{"formula": "Ti-Mn-Au compound Ti6Mn5Au", "sg": "#71", "xc": "r2SCAN", "density of states at the Fermi level with spin-orbit coupling [per eV per atom]": 0.88}
{"formula": "BaSn2O3", "sg": "C2", "xc": "r2SCAN", "low-frequency dielectric constant": 13}
{"formula": "Pt3Ni4Ge4", "sg": "P3m1", "case": "+1.6% uniaxial strain along [0001]", "xc": "PBEsol", "cell volume per atom [Å3/atom]": 14}
{"formula": "3R-tantalum carbosulfide", "xc": "r2SCAN+rVV10", "first-neighbor distance r(Ta–C) [angstrom]": 2.23, "first-neighbor distance r(Ta–S) [angstrom]": 2.48}
{"formula": "lithium hexafluorotantalate (LiTaF6)", "sg": "#148", "case": "S_F center", "xc": "r2SCAN with HSE06 band edges", "remark": "further charges may be stable", "zero-phonon line (ZPL) for hole capture at q = -1 [eV]": 5.65, "Franck–Condon shift for hole capture at charge -1 [eV]": 1.45, "average phonon energy ⟨ħω⟩ for hole trapping at a defect of charge -1 [meV]": 55, "Huang–Rhys factor (lower bound) for hole capture in the -1 charge state": 26.4, "emission peak energy for radiative hole capture in charge state -1 [eV]": 4.20}
{"formula": "CoPdTeO6", "sg": "#163", "xc": "r2SCAN+U", "K/G": 2.09, "longitudinal sound velocity [km s⁻¹]": 6.12, "transverse speed of sound [km s⁻¹]": 3.31, "Debye-averaged speed of sound [km s⁻¹]": 3.69, "Θ_D [K]": 492, "minimum lattice thermal conductivity [W/m-K]": 1.4}
{"formula": "calcium bismuth selenide Ca2Bi2Se5", "sg": "#164", "xc": "rVV10", "calculated widest band gap in the vicinity of the Fermi level [eV]": 0.691, "calculated occupied-unoccupied gap [eV]": 0.691}
{"formula": "Sr5Ca4", "sg": "I4/mmm", "xc": "r2SCAN", "inverse volume compressibility [GPa]": 14.1}
{"formula": "C2N2Te", "sg": "#64", "xc": "DSH", "calculated E_g [eV]": 5.8}
{"formula": "MnNi4Ga3", "sg": "R-3m", "xc": "r2SCAN", "Mn 3d electron count per atom (filled states)": 5.6, "DOS-weighted average of E − E_F over occupied Mn 3d states [eV]": -3.10, "Ni 3d electron count per atom (filled states)": 8.9, "DOS-weighted average of E − E_F over occupied Ni 3d states [eV]": -2.22, "Ga 4s electron count per atom (filled states)": 1.2, "DOS-weighted average of E − E_F over occupied Ga 4s states [eV]": -7.74}
{"formula": "BaVTeO6", "sg": "P-31c", "xc": "HSE06", "maximum magnitude of the atomic-sphere moment μ(V) [Bohr magnetons]": 0.80}
{"formula": "CsCl-type RbBr", "sg": "Pm-3m", "xc": "r2SCAN+rVV10", "average electron effective mass [mₑ]": 0.33}